First-principles data

[r²SCAN] NbCrAs₂ in P-3m1, no. 164: density ρ = 7.01 g/cm^3, decomposition energy (negative if stable) = 47 meV/atom, E_coh per atom = 4.47 eV/atom, DOS at the Fermi level = 0.44 per eV per atom
[r2SCAN with HSE06 band edges] Ca3Ti2O7 in Cmc21, Ti vacancy (remark: further charges may be stable): number of unpaired electrons per defect of charge +4 = 0.00, number of unpaired electrons per defect of charge +2 = 0.00, number of unpaired electrons per defect of charge +1 = 1, number of unpaired electrons per defect of charge 0 = 0.00, number of unpaired electrons per defect of charge -4 = 0.00
[r²SCAN] Ti₂N₂F in I4/mmm, no. 139: reflectance at 450 nm = 19 %, reflectance at 550 nm = 17 %, reflectance at 633 nm = 19 %, reflectance at 650 nm = 20 %
[r²SCAN] MoAl₁₂ in Im-3, no. 204, pair of Al_Mo and Mo_Al antisite defects, charge: 0: ΔE for site exchange of a nearby atom pair = 1.82 eV
[r²SCAN] MgRh2NiC in P4/mmm, -0.8% biaxial strain in the (110) plane: unit-cell parameter a = 4.042 angstrom, unit-cell edge length c = 3.733 angstrom, density ρ = 8.191 g/cm^3, average nearest-neighbor distance = 2.105 angstrom, smallest first-neighbour distance of magnesium = 2.751 angstrom, longest Mg bond length in the first coordination shell = 2.879 angstrom
[r²SCAN] InAl4N5 in I-4: lowest optical-branch frequency at the BZ center (negative for an imaginary mode) = 204.3 1/cm, Tr(κ_L)/3 at 300 K = 78.18 W m-1 K-1, κ_L (⊥ c, 300 K) = 80.61 W m-1 K-1, phonon thermal conductivity along the c-axis at 300 K = 73.32 W m-1 K-1, orientation-averaged phonon thermal conductivity at 300 K for isotopically pure material = 78.43 W m-1 K-1
[r²SCAN] Ba₂LaTeO₆ in I4/m, no. 87: main component V_zz of the EFG tensor at Ba = -10.3 ×10²¹ V/m², quadrupole asymmetry parameter for barium = 0.00, magnitude of the Ba quadrupole coupling constant = 58.6 MHz, highest ν_NQR(Ba) = 29.3 MHz, main component V_zz of the EFG tensor at La = 0.36 ×10²¹ V/m², quadrupole asymmetry parameter for lanthanum = 0.00
[r²SCAN] Zr₃Fe₂Ir in P4/mmm, no. 123: reflectance at 450 nm = 49 %, reflectance at 550 nm = 52 %, reflectance at 633 nm = 55 %, reflectance at 650 nm = 55 %
[HSE] Ca₂Ni₂Si in C2/c, no. 15: calculated E_g = 0.00 eV
[PET-OMAD-S (machine-learned potential)] Ca2Mg5Y in I4/mmm (remark: without LO-TO splitting): maximum zone-center phonon frequency (no LO-TO splitting) = 219 1/cm
[r2SCAN+rVV10] PbMgSSe in P6₃mc, no. 186, under 1 GPa pressure: lowest optical-branch frequency at the BZ center (negative for an imaginary mode) = 17.79 1/cm
[r2SCAN+U] PbNi₃(P₂O₇)₂ in P2₁/c, no. 14: electron effective mass for density of states calculations = 13 m0, effective density of states in the conduction band at 300 K = 1.2e+21 cm⁻³, splitting between the lowest CB and the next like-spin CB = 0.00 eV, effective mass (holes) = 13 m0, hole density-of-states effective mass = 11 m0, hole effective density of states (Nv) at 300 K = 9e+20 cm⁻³
[rev-vdW-DF2] Ga₂TeS₄ in C2/m, no. 12: E_f = -0.56 eV/atom
[r²SCAN] InAuNiSn in P3m1, no. 156, under biaxial strain of +1.5% in the (11-20) plane: unit-cell parameter a = 4.179 angstrom, unit-cell edge length c = 5.316 angstrom, density ρ = 10.29 g/cm^3, average nearest-neighbor distance = 2.637 angstrom, smallest first-neighbour distance of indium = 2.663 angstrom, longest In bond length in the first coordination shell = 2.827 angstrom
[r2SCAN+rVV10] TmAu(100)/CoPt(001) junction: ideal work of separation (W_sep) = 4.35 J/m², shortest interfacial contact distance = 2.56 angstrom, ΔΦ (TmAu relative to CoPt) = -1.79 eV
[HSE] ordered In₀.₅Al₀.₅Se in I-42d, no. 122, under 2 GPa pressure: unit-cell parameter a = 7.199 angstrom, unit-cell edge length c = 8.059 angstrom, density ρ = 4.766 g/cm^3, average nearest-neighbor distance = 2.578 angstrom, smallest first-neighbour distance of aluminum = 2.379 angstrom, longest Al bond length in the first coordination shell = 2.379 angstrom
[r²SCAN] Ca₄As₂N in I4/mmm, no. 139: width of the hyperbolic region = 0.06 eV, avg. Im ε_inter for λ from 800 to 2500 nm = 9.1
[HSE] YSc₂InN₄ in Pmmm, no. 47, +2.25% biaxial strain in (010), no Poisson relaxation: calculated E_g = 1.77 eV
[r²SCAN] Mg₄HfAu₅ in P4/mmm, no. 123 (remark: metallic, and in good metals electrons carry most of the heat): Pugh's ratio B/G = 2.76, v_l = 3.54 km/s, v_t = 1.75 km/s, average acoustic velocity = 1.97 km/s, T_D = 224 K, minimum lattice thermal conductivity κ_min = 0.57 W m-1 K-1
[r²SCAN] Sr2Rh5Cu12 in R-3m: plasma energy ħω_p = 2.32 eV, Fermi-surface rms average of v_F = 2.57 ×10⁵ m/s, resistivity–mean free path product (ρλ) = 26.2 ×10⁻¹⁶ Ω m², minimum unscreened plasma frequency = 2.13 eV, max. plasma freq. = 2.66 eV, best-axis ρλ = 20.0 ×10⁻¹⁶ Ω m²
[r2SCAN+rVV10] SiₓCr₁₋ₓSe₂ (x = 0.625) in P2₁/c, no. 14, substitutionally disordered alloy: alloy mixing energy E_mix = 10.4 meV/atom, symmetric Margules parameter W = 0.133 eV per shared site, spin magnetisation per atom = 0.25 μB/atom, density ρ = 4.02 g/cm^3, (V − V_Vegard)/V_Vegard = 0.2 %
[r²SCAN] BeZnGe₂N₄ in I-4, no. 82: static k value = 9.7
[r²SCAN] Ni2CuSn in Pmmn: ρλ product along the least favorable axis = 13.9 ×10⁻¹⁶ Ω m²
[HSE] Rb(O₂)₄F₆ in P-1, no. 2: magnitude of the largest F magnetic moment within atomic spheres = 0.48 μ_B, magnitude of the largest O magnetic moment within atomic spheres = 0.44 μ_B